Formula & Symmetry & Case & Functional & Calculated direct band gap [eV] \\
\hline
Be1 Ge2 Mg1 P4 & No. 82 & using the MgBeSi2P4 cell parameters & DFT-PBEsol & 1.048 \\
ordered SnS0.2Te0.8 & No. 44 & under biaxial strain of +3% in the (100) plane & DFT-HSE06 & 0.585 \\
CsC2N5 & C2/c & (001) surface, 15.0 Å film & DFT-r2SCAN & 4.745 \\
Cd2HgMgS4 & Pmm2 & - & HISS & 2.448 \\